Calculated properties

We ran r²SCAN+rVV10 on Rb2KAu3Bi2 (space group R-3m) and found that its formation enthalpy is -0.39 eV atom⁻¹.
We ran r2SCAN meta-GGA on TiCu2 (space group P6/mmm) and found that its formation enthalpy is -0.11 eV atom⁻¹.
We ran r²SCAN+rVV10 on Cu3TaTe2S2 (space group Cmm2) and found that its formation enthalpy is -0.49 eV atom⁻¹.
We ran r2SCAN meta-GGA on BaHfWN4 (space group P21/m) and found that its formation enthalpy is -1.15 eV atom⁻¹.